Simulation summary

* RaAs2O6 (P-31m): r2SCAN+D3(BJ) minimum optical phonon frequency ω_min at the Γ point (imaginary modes negative) 83.25 cm-1, average high-frequency dielectric constant 3.323, long-wavelength index of refraction (isotropic average) 1.823, extraordinary minus ordinary refractive index -0.090
* Li9NSe3 (Pm-3m), on the lattice of Li9NS3: PET-OMat-S (machine-learned potential) minimum optical phonon frequency ω_min at the Γ point (imaginary modes negative) 137.2 cm-1
* SnGeSiO6 (P312): DFT-HSE06 minimum optical phonon frequency ω_min at the Γ point (imaginary modes negative) 219.8 cm-1
* V3Se2 (I4/mmm), on the lattice of V3S2: r2SCAN+rVV10 minimum optical phonon frequency ω_min at the Γ point (imaginary modes negative) 82.83 cm-1
* BaAg2SiTe3Se (Cm): SevenNet-l3i5 (machine-learned potential) minimum optical phonon frequency ω_min at the Γ point (imaginary modes negative) 22.26 cm-1
* M'-TaYO4 (P2/c, #13), +2% biaxial strain parallel to (100): DFT-r2SCAN minimum optical phonon frequency ω_min at the Γ point (imaginary modes negative) 100.5 cm-1, average high-frequency dielectric constant 4.263, long-wavelength index of refraction (isotropic average) 2.065
* InCa2PN4 (Pmn2_1, #31): MACE-MPA-0 (machine-learned potential) minimum optical phonon frequency ω_min at the Γ point (imaginary modes negative) 74.36 cm-1
* GaLuRb2Br6 (R-3, #148): DFT-PBEsol minimum optical phonon frequency ω_min at the Γ point (imaginary modes negative) 13.00 cm-1, average high-frequency dielectric constant 3.693, long-wavelength index of refraction (isotropic average) 1.922, extraordinary minus ordinary refractive index -0.037
* GaNaCs2H6 (Fm-3m, #225): DFT-PBEsol minimum optical phonon frequency ω_min at the Γ point (imaginary modes negative) 80.82 cm-1, average high-frequency dielectric constant 4.297, long-wavelength index of refraction (isotropic average) 2.073, extraordinary minus ordinary refractive index 0.000
* NbTiPb2O6 (P4/mmm, #123), +1% biaxial strain parallel to (001): DFT-r2SCAN minimum optical phonon frequency ω_min at the Γ point (imaginary modes negative) -53.71 cm-1
* PbTe (P6_3/mmc, #194), uniaxial strain ∥ [11-20]: -0.8%: GFN1-xTB (tight binding) minimum optical phonon frequency ω_min at the Γ point (imaginary modes negative) 58.48 cm-1
* Al2SSe2 (C2/m): PET-MAD-S 1.6 (machine-learned potential) minimum optical phonon frequency ω_min at the Γ point (imaginary modes negative) -29.08 cm-1
* Sn2Pd (Fm-3m, #225): DFT (LDA) minimum optical phonon frequency ω_min at the Γ point (imaginary modes negative) 133.4 cm-1
* Ga2S3 (I4_1md, #109): DFT-r2SCAN minimum optical phonon frequency ω_min at the Γ point (imaginary modes negative) 72.56 cm-1
* Ti2Fe2Rh2AlGa (P-4m2): MACE-MPA-0 (machine-learned potential) minimum optical phonon frequency ω_min at the Γ point (imaginary modes negative) 140.8 cm-1
* PtRu (P4/mmm, #123): DFT-r2SCAN minimum optical phonon frequency ω_min at the Γ point (imaginary modes negative) 157.6 cm-1